orthorhombic indium monosulfide (010) on orthorhombic tin monosulfide (100) by r2SCAN+rVV10 with HSE06 band edges → valence band offset of the film with respect to the substrate 0.217 eV, conduction band offset of the film with respect to the substrate 0.876 eV
wurtzite GaN (P63mc), F on N's site next to Li on Ga's site by hybrid DFT (HSE06) → pairing energy (p-type limit, E_F = E_v, isolated defects minus complex) 1.39 eV, pairing energy (E_F = E_v + E_g/2, isolated defects minus complex) 2.88 eV, pairing energy (n-type limit, E_F = E_c, isolated defects minus complex) 1.85 eV, pairing energy (neutral pair from neutral constituents, isolated defects minus complex) 6.49 eV
YSc6S8 (Fm-3m) by DFT (r2SCAN) → V/N 19.1 Å3/atom
Ho2Ti2O5S2 (I4/mmm) by hybrid DFT (HSE06) (remark: 4f levels left out) → theoretical minimum direct energy gap 1.84 eV
ilmenite NaSbO3 (R-3) by hybrid DFT (HSE06) → theoretical minimum direct energy gap 4.86 eV [measured: band gap 3.6 eV (ilmenite)]
BiU3O4 (P4/mmm) by r2SCAN+U → modulus of the oxygen nuclear quadrupole coupling e²Qq/h 0.569 MHz, highest NQR transition frequency for O 0.165 MHz
monoclinic aluminum niobate, point defect S(O) (site 1 of 4), 1 in 32 by hybrid DFT (HSE06) → a 12.42 Å, unit-cell edge length b 3.751 Å, lattice parameter c 6.483 Å, average bond length at the dopant site (2 nearest neighbors) 2.194 Å, relative variation of the volume per atom 2.515 %
Rb2MgHg3F12 (R-3m) by hybrid DFT (HSE06) → maximum magnitude of the atomic-sphere moment μ(Hg) 0.22 μ_B, maximum magnitude of the atomic-sphere moment μ(F) 0.13 μ_B